DFT results

Hf2Zr2CN3 [P3m1]; r²SCAN; unit cell volume: 96.68 Å³; number of formula units Z: 1
CeUPo4 [Imm2, no. 44]; r2SCAN+rVV10; unit cell volume: 416.8 Å³; number of formula units Z: 2
Ta3SiC4 [P-43m, no. 215]; PBEsol; unit cell volume (Z = 1): 103.9 Å³; volume per atom: 12.99 Å³
NaLiNb2O6 [R3, no. 146]; PBEsol; unit cell volume (hexagonal axes): 340.2 Å³; number of formula units Z: 3
Rb2NaInBi2 [Ibam, no. 72]; r2SCAN+rVV10; unit cell volume: 908.2 Å³; number of formula units Z: 4
Tl2AuNiSn2 [Pna21]; PBE; unit cell volume (24 atoms): 582.5 Å³
IrZn [R-3m]; r²SCAN; unit cell volume (hexagonal axes): 83.10 Å³; number of atoms in the cell: 6; volume per atom: 13.85 Å³
LiCo2Rh [Pm, no. 6]; r²SCAN; unit cell volume: 571.2 Å³; number of atoms in the cell: 48; volume per atom: 11.90 Å³
YGdO3 [P3m1, no. 156]; PBEsol; unit cell volume (5 atoms): 67.82 Å³
Li3Mo(PO4)2 [C2/m, no. 12]; r2SCAN+U; unit cell volume (28 atoms): 282.0 Å³
TlBiTeSe [P4/mmm, no. 123]; SevenNet-l3i5 (machine-learned potential); unit cell volume (Z = 1): 126.4 Å³
TaPt3 [P21/m, no. 11]; r2SCAN+D4; unit cell volume: 248.0 Å³; number of atoms in the cell: 16
ordered Sr0.75Ca1.25Bi [P4mm, no. 99]; r²SCAN; unit cell volume: 425.0 Å³; number of atoms in the cell: 12
ordered AlAs0.5Sb0.5 [R3m, no. 160]; PET-OMat-S (machine-learned potential); unit cell volume (hexagonal axes, 12 atoms): 321.8 Å³
GaHf3N2 [P63/mmc]; r²SCAN; unit cell volume: 169.0 Å³; number of formula units Z: 2
C2N2Se [Pbca, no. 61]; rVV10; unit cell volume: 729.5 Å³; number of formula units Z: 8; volume per atom: 18.24 Å³